{"formula": "La1 Ni1 Si1 Sn1", "sg": "Cmcm", "xc": "DFT (r2SCAN)", "conventional cell volume [Å³]": 332.8, "number of formula units Z": 4, "volume per atom [Å³]": 20.80}
{"formula": "Be2 F11 H4 Lu2 N1", "sg": "R3", "xc": "DFT (r2SCAN)", "conventional cell volume (hexagonal axes, 60 atoms) [Å³]": 652.8, "volume per atom [Å³]": 10.88}
{"formula": "Ge1 Ru1 Ta1", "sg": "P-6m2", "xc": "revTPSS", "conventional cell volume (3 atoms) [Å³]": 45.16, "volume per atom [Å³]": 15.05}
{"formula": "Li8HfO6", "sg": "R-3", "xc": "DFT-PBEsol", "conventional cell volume (hexagonal axes, 45 atoms) [Å³]": 393.2, "volume per atom [Å³]": 8.737}
{"formula": "Ba2 Cu2 Pa1 S5", "sg": "C2/m", "xc": "DFT (r2SCAN)", "conventional cell volume (20 atoms) [Å³]": 467.2, "volume per atom [Å³]": 23.36}
{"formula": "Cd2HgZnSe3S", "sg": "Pmm2", "xc": "DFT-PBEsol", "conventional cell volume [Å³]": 206.2, "number of formula units Z": 1}
{"formula": "silicon carbide", "sg": "P-6m2", "xc": "non-SCC DFTB (tight binding)", "conventional cell volume [Å³]": 23.25, "number of formula units Z": 1}
{"formula": "SnS2", "sg": "R-3m", "xc": "PET-MAD-S 1.6+D3(BJ) (machine-learned potential)", "conventional cell volume (hexagonal axes, 27 atoms) [Å³]": 619.1, "volume per atom [Å³]": 22.93}
{"formula": "TiGeSi", "sg": "P4/mmm", "xc": "DFT (r2SCAN)", "conventional cell volume [Å³]": 90.58, "number of formula units Z": 2}
{"formula": "Au3 Bi2 Sb1 Sn3", "sg": "P1", "xc": "MACE-MPA-0 (machine-learned potential)", "conventional cell volume (Z = 1) [Å³]": 244.7}
{"formula": "Ca4 N5", "sg": "Pbam", "xc": "DFT-PBE", "conventional cell volume [Å³]": 271.3, "number of formula units Z": 2}
{"formula": "Ge1 Pb1 Si6", "sg": "Cm", "xc": "DFT-PBEsol", "conventional cell volume (16 atoms) [Å³]": 357.2, "volume per atom [Å³]": 22.32}
{"formula": "Pt2 S3 Se1", "sg": "P-3m1", "xc": "rev-vdW-DF2", "conventional cell volume [Å³]": 226.7, "number of formula units Z": 2}
{"formula": "Ca2 N1 Sb1 Zn1", "sg": "P2₁/m", "xc": "MACE-MPA-0 (machine-learned potential)", "conventional cell volume (Z = 2) [Å³]": 219.4}
{"formula": "Sr5Mo2N7", "sg": "P-1", "xc": "DFT (r2SCAN)", "conventional cell volume (Z = 2) [Å³]": 499.5}
{"formula": "Zn3Pb3Se5Te", "sg": "P3m1", "xc": "r²SCAN+SOC", "conventional cell volume [Å³]": 368.6, "number of formula units Z": 1, "volume per atom [Å³]": 30.71}
{"formula": "LuTaN2O", "sg": "Ima2", "xc": "SevenNet-0 (machine-learned potential)", "conventional cell volume [Å³]": 245.4, "number of formula units Z": 4}
{"formula": "Re1 S1 Te1", "sg": "F-43m", "xc": "DFT-PBE", "conventional cell volume (48 atoms) [Å³]": 1049}
{"formula": "K24Ir8O33", "sg": "Fmm2", "xc": "DFT (r2SCAN)", "conventional cell volume (Z = 4) [Å³]": 4581, "volume per atom [Å³]": 17.62}
{"formula": "V5Pd", "sg": "Cmmm", "xc": "DFT (r2SCAN)", "conventional cell volume (Z = 2) [Å³]": 161.2}
{"formula": "BaCu2InSeS3", "sg": "Cm", "xc": "DFT-PBEsol", "conventional cell volume [Å³]": 355.1, "number of formula units Z": 2}
{"formula": "Ga2PSb", "sg": "C2/m", "xc": "PET-OMat-S (machine-learned potential)", "conventional cell volume [Å³]": 165.6, "number of formula units Z": 2}
{"formula": "Ge2 Hg3 Mg1 Se8", "sg": "C2", "xc": "PBEsol+D3(BJ)", "conventional cell volume [Å³]": 699.3, "number of formula units Z": 2}
{"formula": "α-hafnium", "xc": "DFT (r2SCAN)", "conventional cell volume (2 atoms) [Å³]": 44.52}
{"formula": "Be4 Ga2 Si5 Th5", "sg": "P3m1", "xc": "DFT (r2SCAN)", "conventional cell volume (32 atoms) [Å³]": 637.1}
{"formula": "Na2 Np1 Se6 Y2", "sg": "C2/m", "xc": "r²SCAN+rVV10", "conventional cell volume [Å³]": 602.1, "number of formula units Z": 2}
{"formula": "Al1 B1 Ta1", "sg": "Cmcm", "xc": "optPBE-vdW", "conventional cell volume (12 atoms) [Å³]": 152.8}
{"formula": "O6 Pt1 Sr1 Te1", "sg": "P312", "xc": "r²SCANh", "conventional cell volume (Z = 1) [Å³]": 127.0, "volume per atom [Å³]": 14.11}
{"formula": "Cl8 Cs1 H2 W1", "sg": "P-1", "xc": "r²SCAN+U+rVV10", "conventional cell volume [Å³]": 296.6, "number of atoms in the cell": 12}
{"formula": "Al1 Hf4 Pb1", "sg": "I422", "xc": "DFT (r2SCAN)", "conventional cell volume (Z = 2) [Å³]": 258.4}
{"formula": "Hf1 N1 Zr2", "sg": "C2", "xc": "DFT (LDA)", "conventional cell volume (16 atoms) [Å³]": 273.2, "volume per atom [Å³]": 17.08}
{"formula": "Nb1 Ru2 Ti1", "sg": "P4/mmm", "xc": "AM05", "conventional cell volume [Å³]": 59.08, "number of formula units Z": 1}